{"compound": "AgSb3", "space_group": "#166", "method": "r2SCAN+rVV10", "conventional cell volume (hexagonal axes) [Å³]": 310.6, "number of formula units Z": 3}
{"compound": "TaTiN2", "space_group": "#123", "method": "AM05", "conventional cell volume [Å³]": 39.66, "number of formula units Z": 1, "volume per atom [Å³]": 9.916}
{"compound": "Pb2FeNbO6", "space_group": "Fm-3m", "method": "MS1", "remark": "not the ground state; doubtful: the cell isn't fully relaxed", "conventional cell volume [Å³]": 497.7, "number of formula units Z": 4}
{"compound": "Al2In", "space_group": "#164", "method": "SevenNet-l3i5 (machine-learned potential)", "remark": "doubtful: it relaxed to a cell whose proportions differ from the given one's by over 8%", "conventional cell volume [Å³]": 60.24, "number of formula units Z": 1}
{"compound": "Au4O3", "space_group": "#141", "method": "HSE06", "conventional cell volume [Å³]": 461.3, "number of atoms in the cell": 28}
{"compound": "AlBiO3", "space_group": "#148", "method": "LDA", "remark": "doubtful: it relaxed to a cell whose proportions differ from the given one's by over 8%", "conventional cell volume (hexagonal axes) [Å³]": 402.7, "number of atoms in the cell": 30, "volume per atom [Å³]": 13.42}
{"compound": "SrCu2SiS3Se", "space_group": "P1", "method": "r2SCAN0+SOC", "conventional cell volume (8 atoms) [Å³]": 170.5}
{"compound": "AlScYN3", "space_group": "#156", "method": "PBE", "conventional cell volume [Å³]": 69.33, "number of formula units Z": 1}
{"compound": "RhMnTiGe", "space_group": "#216", "method": "r2SCAN", "conventional cell volume [Å³]": 209.8, "number of formula units Z": 4}
{"compound": "C4H8N10O8", "space_group": "#2", "method": "rVV10", "conventional cell volume (Z = 1) [Å³]": 289.6}
{"compound": "AgBaBr3", "space_group": "#63", "method": "r2SCAN+rVV10", "conventional cell volume (20 atoms) [Å³]": 596.8}
{"compound": "SnAg2CaSSe3", "space_group": "#1", "method": "MACE-MPA-0 (machine-learned potential)", "conventional cell volume [Å³]": 214.3, "number of formula units Z": 1}